Computed values

When monoclinic ReSSe (Cm) is calculated with r2SCAN+D3(BJ), the unit cell volume (18 atoms) is 344.3 Å³.
When trigonal Ca2HgN (P-3m1) is calculated with r2SCAN+rVV10, the unit cell volume is 85.44 Å³ and the number of atoms in the cell is 4.
We ran r²SCAN on tetragonal V2Ru (P4/mmm) and found that its unit cell volume is 79.26 Å³ and its number of formula units Z is 2.
We ran r²SCAN on Ti2Cu3 (Cmcm) and found that its volume of the conventional unit cell (20 atoms) is 271.4 Å³ and its volume per atom is 13.57 Å³.
We ran r²SCAN on CaMo3P (R3m) and found that its cell volume (hexagonal axes, Z = 9) is 849.2 Å³.
When tetragonal KLi4TlBi2 (P4/mmm) is calculated with r²SCAN, the unit-cell volume (8 atoms) is 190.7 Å³.
When orthorhombic LiSc2O3H (Immm) is calculated with GGA-PBEsol, the cell volume V (Z = 2) is 119.6 Å³.
When ZrTiI8 (C2) is calculated with r2SCAN+D3(BJ), the conventional cell volume (20 atoms) is 786.5 Å³.